Simulation summary

Q: What does rev-vdW-DF2 give for TaWSe3Te in P3m1 (+2% uniaxial strain along [1-100])?
A: The lattice constant a is 3.473 Å, the lattice constant c is 13.26 Å, the density is 8.860 g/cm³, the mean distance to the nearest neighbour is 2.609 Å, the shortest distance from Se to its first shell of neighbours is 2.570 Å and the longest distance from Se to its first shell of neighbours is 2.599 Å.

Q: What does phonons alone in PBEsol, at 300 K give for Co3SnGe2 in #191?
A: The mean free path of electrons at 300 K is 12.2 nm.

Q: What does r2SCAN give for NaLi3(SO4)2 in #147?
A: The volume is 10.5 Å³ per atom.

Task: estimate the VASP (PBEsol with hybrid band edges) result for a solid solution of 30 mol% AlAs in GaAs, Ge-doped at a level of 10^18 cm⁻³, after growth at 800 °C with anion share 0.5.
Answer: log10 of the holes per cm³ 16.01 and supersaturation -0.331 eV

Q: What does PBEsol+DMFT at 600 K give for PbMnO(BO3) in Pnma?
A: The magnetic ions' share of the states at the poorer edge of the gap by DMFT, taken as 0 if there is no gap or a wide band sets it is 64 % and the mean lasting moment of the Mn atoms by DMFT is 3.9 μB.

Task: estimate the PBE result for Mn3F8 in #2.
Answer: net moment 0.45 μB per atom

Q: What does r2SCAN+rVV10 give for MgS2O7 in P-1?
A: The computed least direct gap is 6.63 eV.

Task: estimate the r2SCAN result for LuHfN2 in I41/amd.
Answer: density 12.92 g/cm³, energy above competing phases 25 meV/atom, cohesive energy 7.07 eV/atom and states at Fermi level 0.22 per eV per atom